DFT results

At the PET-OMat-S (machine-learned potential) level, TaMoN2 [P4/mmm, no. 123] shows a conventional cell volume of 42.09 Å³ and a number of atoms in the cell of 4. According to r2SCAN, Ba3Pt4In2 [C2/m, no. 12] has a cell volume (18 atoms) of 480.8 Å³. At the r²SCAN+U level, Co5Mn3O16 [Cm, no. 8] shows a unit cell volume of 461.8 Å³, a number of formula units Z of 2 and a volume per atom of 9.620 Å³. According to r²SCAN+rVV10, Nb5Se2 [I4/mmm, no. 139] has a unit cell volume of 264.0 Å³ and a number of atoms in the cell of 14.